Computed values

| Formula | Symmetry | Functional | Average imaginary part of the interband relative permittivity (800–2500 nm) |
|---|---|---|---|
| Al$_{3}$Cu$_{2}$Mg$_{9}$Si$_{7}$ | P$\bar{6}$, #174 | DFT-r2SCAN | 13 |
| CrB-type AlZr | - | DFT-r2SCAN | 21 |
| Mo$_{4}$NbW$_{5}$ | P4/mmm, #123 | DFT-r2SCAN | 32 |
| In$_{2}$Pd$_{5}$Y | I4/mmm, #139 | DFT-r2SCAN | 32 |
| InMg$_{3}$Pd$_{3}$ | R$\bar{3}$m, #166 | DFT-r2SCAN | 43 |
| TaTe$_{6}$Zr$_{2}$ | C2/m, #12 | r2SCAN+rVV10 | 16 |
| Al$_{3}$BaSi | I4mm, #107 | DFT-r2SCAN | 27 |
| Al$_{3}$GePt$_{2}$Sc$_{2}$ | Cm, #8 | DFT-r2SCAN | 26 |
| Y2BiAs | P63/mmc | r2SCAN+rVV10 | 9.6 |
| As$_{2}$Ge$_{2}$Ti$_{5}$ | Cmce, #64 | DFT-r2SCAN | 38 |
| Sn$_{4}$Sr$_{3}$Zn$_{4}$ | Immm, #71 | DFT-r2SCAN | 13 |
| CaGa$_{4}$ | I4/mmm, #139 | DFT-r2SCAN | 21 |
| GeRh$_{2}$Sb | P2$_{1}$/m, #11 | DFT-r2SCAN | 19 |
| B$_{2}$BiCa$_{2}$Rh$_{5}$ | P4/mbm, #127 | DFT-r2SCAN | 32 |
| In$_{3}$Mg$_{3}$Pd$_{2}$Ru | P$\bar{6}$2m, #189 | DFT-r2SCAN | 51 |
| AsGe$_{2}$Pd$_{8}$ | C2/m, #12 | DFT-r2SCAN | 28 |